Calculated properties

Compound	Space group	Method	Result
HfSnGe2O8	Cmmm	HSE06	unit cell volume (Z = 2) 258.8 Å³
SrCr2O5	P21/m	CHGNet 0.3.0 (machine-learned potential)	unit-cell volume (Z = 2) 224.6 Å³
Ta4AlC2As	P-6m2	r²SCAN	volume of the unit cell 114.2 Å³; number of formula units Z 1
ordered Cd0.5Zn0.5SnO3	R3	revPBE	unit cell volume (hexagonal axes, 30 atoms) 394.4 Å³; volume per atom 13.15 Å³
Au2Ag6Bi	Immm	MACE-MPA-0 (machine-learned potential)	volume of the unit cell (18 atoms) 351.0 Å³
Sc2Ni2GeTe	R-3m	r²SCAN	unit cell volume (hexagonal axes, 18 atoms) 321.1 Å³; volume per atom 17.84 Å³
CoGe	Pm-3m	PBE	volume of the conventional unit cell 25.37 Å³; number of atoms in the cell 2; volume per atom 12.68 Å³
Sc6Ru3Ir2	Immm	PBEsol	conventional cell volume 380.1 Å³; number of formula units Z 2; volume per atom 17.28 Å³
Ti5Pd	Cmmm	r²SCAN+SOC	cell volume V (12 atoms) 197.5 Å³; volume per atom 16.46 Å³
TiPdSi	Pnma	r²SCAN	volume of the conventional unit cell 176.3 Å³; number of atoms in the cell 12
Y2MnAl3	R-3m	r²SCAN	unit cell volume (hexagonal axes, 18 atoms) 362.0 Å³
Ga2AsBi	I-42d	PBEsol	unit-cell volume (16 atoms) 428.4 Å³
Mn2O(SO4)	I41/amd	r²SCAN+U+rVV10	unit-cell volume (Z = 4) 390.4 Å³
Nb4Co5As5	I-4	r²SCAN	unit-cell volume 443.8 Å³; number of formula units Z 2
NiPd5Ge2Si	Pm	MACE-MPA-0 (machine-learned potential)	volume of the unit cell 133.7 Å³; number of atoms in the cell 9
ordered NaInSe0.5S1.5	Cm	LDA	volume of the unit cell 329.7 Å³; number of atoms in the cell 16
Pt2CuGa	Fmmm	vdW-DF3-opt2	unit cell volume 224.0 Å³; number of atoms in the cell 16; volume per atom 14.00 Å³
Ta2Re4Mo	C2/m	MACE-MPA-0 (machine-learned potential)	conventional cell volume 222.5 Å³; number of formula units Z 2
Sc5HfCu4	P4/mmm	HSE06	conventional cell volume (Z = 1) 186.7 Å³
ScAlInGaO6	R3	PBEsol	volume of the unit cell (hexagonal axes, Z = 3) 316.7 Å³
cubic Ag2O	Pn-3m	PET-OMAD-S (machine-learned potential)	volume of the unit cell 104.5 Å³; number of formula units Z 2
Ti3InN	R-3m	r²SCAN	cell volume V (hexagonal axes) 220.4 Å³; number of atoms in the cell 15; volume per atom 14.69 Å³
BaS2	I4/mmm	PBEsol	cell volume V 163.6 Å³; number of formula units Z 2; volume per atom 27.26 Å³
TlIn	Imma	PBE	volume of the unit cell (16 atoms) 462.6 Å³